Simulation summary

At the PBEsol+DMFT at 600 K with no U on the anions level, 1T-ferrous iodide (double counting: following, kelvin: 600) shows a spectral weight on magnetic ions normalised to the total at the poorer edge of the DMFT energy gap, assigned 0 if there is no gap or a broad band sets it of 70 %.
At the PBEsol+DMFT at 1200 K with a fixed double counting level, cubic Al1 Co1 Mn1 Pt1 (space group F-43m) (double counting: fixed, kelvin: 1200) shows a spectral weight on magnetic ions normalised to the total at the poorer edge of the DMFT energy gap, assigned 0 if there is no gap or a broad band sets it of 0.0 %.
At the PBEsol+DMFT at 600 K with a fixed double counting level, L21 MnCo2As (double counting: fixed, kelvin: 600) shows a spectral weight on magnetic ions normalised to the total at the poorer edge of the DMFT energy gap, assigned 0 if there is no gap or a broad band sets it of 0.0 %.
At the PBEsol+DMFT at 600 K with a fixed double counting level, orthorhombic Ni3 Pt5 Zn2 (space group Cmmm) (double counting: fixed, kelvin: 600) shows a spectral weight on magnetic ions normalised to the total at the poorer edge of the DMFT energy gap, assigned 0 if there is no gap or a broad band sets it of 0.0 %.
At the PBEsol+DMFT at 300 K with a fixed double counting level, Nb2Fe3Si (space group P63/mmc) (double counting: fixed, kelvin: 300) shows a spectral weight on magnetic ions normalised to the total at the poorer edge of the DMFT energy gap, assigned 0 if there is no gap or a broad band sets it of 0.0 %.
According to PBEsol+DMFT at 300 K, AlCrO3 (space group R-3) (double counting: following, kelvin: 300) has a spectral weight on magnetic ions normalised to the total at the poorer edge of the DMFT energy gap, assigned 0 if there is no gap or a broad band sets it of 84 %.
At the PBEsol+DMFT at 600 K with a fixed double counting level, rhombohedral Co5 La2 (space group R-3m) (double counting: fixed, kelvin: 600) shows a spectral weight on magnetic ions normalised to the total at the poorer edge of the DMFT energy gap, assigned 0 if there is no gap or a broad band sets it of 0.0 %.
According to PBEsol+DMFT at 600 K with a fixed double counting, cubic Co2 Mn1 Ta1 (space group Fm-3m) (double counting: fixed, kelvin: 600) has a spectral weight on magnetic ions normalised to the total at the poorer edge of the DMFT energy gap, assigned 0 if there is no gap or a broad band sets it of 0.0 %.
At the PBEsol+DMFT at 600 K with a fixed double counting level, C38-type manganese aluminum germanide (double counting: fixed, kelvin: 600) shows a spectral weight on magnetic ions normalised to the total at the poorer edge of the DMFT energy gap, assigned 0 if there is no gap or a broad band sets it of 0.0 % and a mean long-time local moment on manganese in dynamical mean-field theory of 2.1 μB.
At the PBEsol+DMFT at 600 K with a fixed double counting level, trigonal Co1 Fe1 Si1 (space group P-3m1) (double counting: fixed, kelvin: 600) shows a spectral weight on magnetic ions normalised to the total at the poorer edge of the DMFT energy gap, assigned 0 if there is no gap or a broad band sets it of 0.0 %.
According to PBEsol+DMFT at 600 K with a fixed double counting, Mn3Ir5P (space group P4/nmm) (double counting: fixed, kelvin: 600) has a spectral weight on magnetic ions normalised to the total at the poorer edge of the DMFT energy gap, assigned 0 if there is no gap or a broad band sets it of 0.0 %.
According to PBEsol+DMFT at 600 K with a fixed double counting, tetragonal C1 Mn3 Nb3 (space group I41md) (double counting: fixed, kelvin: 600) has a spectral weight on magnetic ions normalised to the total at the poorer edge of the DMFT energy gap, assigned 0 if there is no gap or a broad band sets it of 0.0 %.